First-principles data

r2SCAN + spin-orbit coupling gives electrons in SrWON2 [P1] (remark: The undoped crystal's own electrons and holes change the coefficient by 10 μV/K or more up to 10¹⁹ per cm³ at 900 K, and the second set's often at heavier doping and lower temperature too. Those values hang on the gap, and on giving electrons and holes the same relaxation time. r2SCAN usually makes a gap too narrow. HSE06 gives these bands a gap of 1.41 eV) a peak thermoelectric power factor per relaxation time at room temperature of 11 ×10¹⁰ W/(m K² s), a peak thermoelectric power factor per relaxation time at 600 K of 24 ×10¹⁰ W/(m K² s) and a peak thermoelectric power factor per relaxation time at 900 K of 33 ×10¹⁰ W/(m K² s).

r2SCAN + spin-orbit coupling predicts that hole carriers in C7H5KOS [C2/c] (remark: The holes are so heavy that they may hop rather than move in bands, which the calculation assumes) has a peak thermoelectric power factor per relaxation time at room temperature of 2.9 ×10¹⁰ W/(m K² s), a peak thermoelectric power factor per relaxation time at 600 K of 2.9 ×10¹⁰ W/(m K² s) and a peak thermoelectric power factor per relaxation time at 900 K of 3.2 ×10¹⁰ W/(m K² s).

HSE06 + spin-orbit coupling gives electrons in cotunnite-type CaH2 [Pnma] a peak thermoelectric power factor per relaxation time at room temperature of 14 ×10¹⁰ W/(m K² s), a peak thermoelectric power factor per relaxation time at 600 K of 39 ×10¹⁰ W/(m K² s) and a peak thermoelectric power factor per relaxation time at 900 K of 66 ×10¹⁰ W/(m K² s).

HSE06 + spin-orbit coupling gives electrons in wolframite-type ScNbO4 [P2/c] a peak thermoelectric power factor per relaxation time at room temperature of 20 ×10¹⁰ W/(m K² s), a peak thermoelectric power factor per relaxation time at 600 K of 38 ×10¹⁰ W/(m K² s) and a peak thermoelectric power factor per relaxation time at 900 K of 42 ×10¹⁰ W/(m K² s).